First-principles data

With HSE12, we obtain for tetragonal Co2WZn (P4/mmm) a cell volume (4 atoms) of 48.11 Å³ and a volume per atom of 12.03 Å³.

Calculations on triclinic LaS6SbTi (P-1) with r2SCAN+rVV10 yield a cell volume V (72 atoms) of 1617 Å³.

With HSE06+D3, we obtain for trigonal Bi2Cl2STe (P3m1) a unit cell volume of 187.1 Å³ and a number of atoms in the cell of 6.

Calculations on tetragonal Ca3Se4Sn (P4/mmm) with r2SCAN meta-GGA yield a unit cell volume of 212.2 Å³ and a number of atoms in the cell of 8.

With DFT-LDA, we obtain for hexagonal Al5C3N (P6_3mc) a unit cell volume of 200.0 Å³, a number of formula units Z of 2 and a volume per atom of 11.11 Å³.

Calculations on monoclinic S3Se2Te3Zn8 (Pm) with Stillinger-Weber (force field) yield a unit cell volume of 382.7 Å³, a number of formula units Z of 1 and a volume per atom of 23.92 Å³.

Calculations on orthorhombic GePtW (Pnma) with r2SCAN meta-GGA yield a unit cell volume of 182.4 Å³ and a number of atoms in the cell of 12.

With HSE06 hybrid DFT, we obtain for orthorhombic Li2PbSSe2 (Cmc2_1) a volume of the conventional unit cell (24 atoms) of 612.1 Å³.

With r2SCAN+rVV10, we obtain for tetragonal Cr3Mn2 (P-42_1m) a unit-cell volume of 419.7 Å³, a number of formula units Z of 6 and a volume per atom of 13.99 Å³.

Calculations on Si2GeO6 (C222) with r2SCAN meta-GGA yield a cell volume V of 261.4 Å³, a number of atoms in the cell of 18 and a volume per atom of 14.52 Å³.

Calculations on Ti2Co3Rh3 (R-3m) with DFT (PBEsol) yield a unit cell volume (hexagonal axes, Z = 3) of 299.1 Å³.

Calculations on triclinic O6ReV (P1) with r2SCAN meta-GGA yield a volume of the conventional unit cell (Z = 1) of 104.2 Å³.

With PET-OMat-S (machine-learned potential), we obtain for Mg2Hg2STe3 (Cm) a unit cell volume (16 atoms) of 528.4 Å³ and a volume per atom of 33.03 Å³.

With r2SCAN meta-GGA, we obtain for rhombohedral K5Nd2Te3 (R-3m) a cell volume (hexagonal axes, Z = 3) of 1527 Å³.

Calculations on tetragonal HfO8Si2Zr (I-4m2) with DFT (PBEsol) yield a unit cell volume of 258.5 Å³ and a number of atoms in the cell of 24.

With MACE-MPA-0 (machine-learned potential), we obtain for Ag7Cu (P4/mmm) a unit cell volume (Z = 1) of 138.3 Å³.

With HSE06 hybrid DFT, we obtain for YLuCuO2 (I4mm) a cell volume (10 atoms) of 172.7 Å³.

Calculations on A15 GeV3 (Pm-3n) with PET-OMAD-S (machine-learned potential) yield a unit cell volume (8 atoms) of 104.0 Å³.

With r2SCAN+D3(BJ), we obtain for hexagonal AgAl (P-6m2) a conventional cell volume of 32.24 Å³ and a number of atoms in the cell of 2.

Calculations on cubic Laves phase GdIr2 with rVV10 yield a cell volume of 452.9 Å³, a number of formula units Z of 8 and a volume per atom of 18.87 Å³.

Calculations on Cu2V2O7 (Fdd2) with MACE-MPA-0 (machine-learned potential) (remark: not the ground state) yield a unit cell volume (88 atoms) of 1190 Å³ and a volume per atom of 13.53 Å³.

Calculations on monoclinic Cu2GaSr (C2/m) with DFT (PBEsol) yield a unit cell volume (Z = 2) of 161.7 Å³.

Calculations on monoclinic Fe9Mn3NiPt2 (Cm) with r2SCAN meta-GGA (remark: doubtful) yield a cell volume (30 atoms) of 390.2 Å³ and a volume per atom of 13.01 Å³.

Calculations on cubic GeO2 (Pa-3) with SOGGA yield a cell volume (12 atoms) of 103.9 Å³.